Computed values

Q: What does r2SCAN+rVV10 give for Ti6Sn4W3MoO32 in P1?
A: The unit cell volume (46 atoms) is 518.4 Å³.

Q: What does SevenNet-l3i5 (machine-learned potential) give for MoMn3O8 in P2/m?
A: The cell volume (Z = 1) is 128.2 Å³.

Q: What does r2SCAN+rVV10 give for CrMoS4 in P-6m2?
A: The unit-cell volume is 106.0 Å³, the number of formula units Z is 1 and the volume per atom is 17.67 Å³.

Q: What does DFT (PBEsol) give for BaPbHf2O6 in P4/mmm?
A: The cell volume V (10 atoms) is 141.0 Å³.

Task: estimate the DFT (r2SCAN) result for Zn3As2 in P4_2/nmc.
Answer: unit cell volume 811.6 Å³ and number of atoms in the cell 40

Q: What does revTPSS give for Fe2Ge3 in P-4c2?
A: The unit cell volume is 264.0 Å³ and the number of atoms in the cell is 20.

Q: What does DFT (r2SCAN) give for MgTaN2 in I4_1/amd?
A: The unit cell volume is 162.6 Å³, the number of formula units Z is 4 and the volume per atom is 10.16 Å³.

Q: What does r2SCAN+rVV10 give for Hf7O8N4 in P1?
A: The unit cell volume is 225.2 Å³ and the number of formula units Z is 1.

Q: What does DFT (r2SCAN) give for CsGeTaS5 in P-1?
A: The cell volume V is 441.3 Å³ and the number of formula units Z is 2.

Task: estimate the DFT (PBEsol) result for ScN in P63/mmc.
Answer: volume of the unit cell 52.54 Å³ and number of formula units Z 2

Task: estimate the PBE0 result for K2NbO3(OH) in Pc.
Answer: volume of the unit cell (Z = 4) 449.6 Å³ and volume per atom 14.05 Å³

Task: estimate the PET-OMAD-S (machine-learned potential) result for Sc4AsS3 in Cmmm.
Answer: unit-cell volume 283.9 Å³, number of formula units Z 2 and volume per atom 17.74 Å³

Task: estimate the DFT (PBEsol) result for NaSr2N in P-3m1.
Answer: unit cell volume 123.1 Å³, number of formula units Z 1 and volume per atom 30.78 Å³

Q: What does r2SCAN+U give for NiGe(BO3)2 in R-3?
A: The conventional cell volume (hexagonal axes, Z = 3) is 257.4 Å³.

Q: What does MS2 give for BaWO3 in Pm-3m?
A: The unit cell volume (5 atoms) is 65.64 Å³ and the volume per atom is 13.13 Å³.

Task: estimate the r2SCAN+SOC result for Y3In5 in Cmmm.
Answer: unit-cell volume (16 atoms) 409.7 Å³ and volume per atom 25.61 Å³

Task: estimate the GFN1-xTB (tight binding) result for Ga4As3N in P-43m.
Answer: volume of the unit cell (Z = 1) 166.9 Å³

Q: What does DFT (r2SCAN) give for Fe4Pt3Pd2 in C2/m?
A: The cell volume V (18 atoms) is 252.8 Å³.

Q: What does DFT (PBEsol) give for MgFeIr2 in Fm-3m?
A: The unit cell volume (16 atoms) is 219.5 Å³.

Q: What does r2SCAN+rVV10 give for KCdAs in P4/nmm?
A: The unit cell volume is 161.7 Å³ and the number of atoms in the cell is 6.

Q: What does PET-MAD-S 1.6 (machine-learned potential) give for WPdSi in Pnma (remark: doubtful: it relaxed to a cell whose proportions differ from the given one's by over 8%)?
A: The volume of the conventional unit cell (12 atoms) is 175.2 Å³.

Task: estimate the SevenNet-l3i5 (machine-learned potential) result for SrEuAg4Sn4 in P4mm.
Answer: conventional cell volume 258.2 Å³, number of formula units Z 1 and volume per atom 25.82 Å³

Q: What does SCAN give for CsCl-type ZrRu?
A: The unit cell volume is 34.29 Å³, the number of formula units Z is 1 and the volume per atom is 17.15 Å³.

Q: What does DFT (PBEsol) give for HfWZr2C4 in Pmmm?
A: The cell volume V (Z = 1) is 94.57 Å³.